DFT (r2SCAN) run on YMgSi (P6̄2m) finished: states at the Fermi level per eV per atom of its element (Y 4d) = 0.78, states at the Fermi level per eV per atom of its element (Si 3p) = 0.14
DFT (r2SCAN) run on PdCr₂Se₄ (Fd3̄m) finished: states at the Fermi level per eV per atom of its element (Pd 4d) = 0.88, states at the Fermi level per eV per atom of its element (Cr 3d) = 0.31, states at the Fermi level per eV per atom of its element (Se 4p) = 0.37
DFT (r2SCAN) run on Ca₂MnPt₃Si₄ (P4̄m2) finished: states at the Fermi level per eV per atom of its element (Ca 3d) = 0.34, states at the Fermi level per eV per atom of its element (Mn 3d) = 0.68, states at the Fermi level per eV per atom of its element (Pt 5d) = 0.26, states at the Fermi level per eV per atom of its element (Si 3p) = 0.42
DFT (r2SCAN) run on RhIrPt₆ (C2/m) finished: states at the Fermi level per eV per atom of its element (Rh 4d) = 1.62, states at the Fermi level per eV per atom of its element (Ir 5d) = 1.83, states at the Fermi level per eV per atom of its element (Pt 5d) = 1.11
DFT (r2SCAN) run on ZrGa₂ (I4₁/amd) finished: states at the Fermi level per eV per atom of its element (Zr 4d) = 0.57, states at the Fermi level per eV per atom of its element (Ga 4s) = 0.054, states at the Fermi level per eV per atom of its element (Ga 4p) = 0.15
DFT (r2SCAN) run on AlRh₂O₆ (P4₂/mnm) finished: states at the Fermi level per eV per atom of its element (Al 3p) = 0.013, states at the Fermi level per eV per atom of its element (Rh 4d) = 0.64, states at the Fermi level per eV per atom of its element (O 2p) = 0.25
r²SCAN+rVV10 run on CsCuMnSe₃ (P2₁/m) finished: states at the Fermi level per eV per atom of its element (Cu 3d) = 0.30, states at the Fermi level per eV per atom of its element (Mn 3d) = 0.61, states at the Fermi level per eV per atom of its element (Se 4p) = 0.63
DFT (r2SCAN) run on CaNi4Ga8 (I4/mmm) finished: states at the Fermi level per eV per atom of its element (Ca 3d) = 0.31, states at the Fermi level per eV per atom of its element (Ni 3d) = 0.44, states at the Fermi level per eV per atom of its element (Ga 4s) = 0.043, states at the Fermi level per eV per atom of its element (Ga 4p) = 0.18
DFT (r2SCAN) run on La₃Ru₄Si₁₂ (Cmce) finished: states at the Fermi level per eV per atom of its element (La 5d) = 0.30, states at the Fermi level per eV per atom of its element (La 4f) = 0.060, states at the Fermi level per eV per atom of its element (Ru 4d) = 0.38, states at the Fermi level per eV per atom of its element (Si 3p) = 0.12
DFT (r2SCAN) run on Ti₄V₃Ni₅ (Amm2) finished: states at the Fermi level per eV per atom of its element (Ti 3d) = 1.08, states at the Fermi level per eV per atom of its element (V 3d) = 1.05, states at the Fermi level per eV per atom of its element (Ni 3d) = 0.63
DFT (r2SCAN) run on TiNbMoRh (P4mm) finished: states at the Fermi level per eV per atom of its element (Ti 3d) = 0.34, states at the Fermi level per eV per atom of its element (Nb 4d) = 0.35, states at the Fermi level per eV per atom of its element (Mo 4d) = 0.28, states at the Fermi level per eV per atom of its element (Rh 4d) = 0.40
DFT (r2SCAN) run on Sr₂Pd₂ZnAl (Ibam) finished: states at the Fermi level per eV per atom of its element (Sr 4d) = 0.51, states at the Fermi level per eV per atom of its element (Pd 4d) = 0.17, states at the Fermi level per eV per atom of its element (Zn 3d) = 0.006, states at the Fermi level per eV per atom of its element (Al 3p) = 0.74
DFT (r2SCAN) run on Pd₂Pt₂Cu₃ (C2/m) finished: states at the Fermi level per eV per atom of its element (Pd 4d) = 0.98, states at the Fermi level per eV per atom of its element (Pt 5d) = 1.08, states at the Fermi level per eV per atom of its element (Cu 3d) = 0.34
DFT (r2SCAN) run on PdZn₅ (Pmmn) finished: states at the Fermi level per eV per atom of its element (Pd 4d) = 0.11, states at the Fermi level per eV per atom of its element (Zn 3d) = 0.005
DFT (r2SCAN) run on Sc4MgZn5 (P4/mmm) finished: states at the Fermi level per eV per atom of its element (Sc 3d) = 1.20, states at the Fermi level per eV per atom of its element (Zn 3d) = 0.017
DFT (r2SCAN) run on LaScPd₂Si₂ (P3̄m1) finished: states at the Fermi level per eV per atom of its element (La 5d) = 0.55, states at the Fermi level per eV per atom of its element (La 4f) = 0.069, states at the Fermi level per eV per atom of its element (Sc 3d) = 0.36, states at the Fermi level per eV per atom of its element (Pd 4d) = 0.19, states at the Fermi level per eV per atom of its element (Si 3p) = 0.35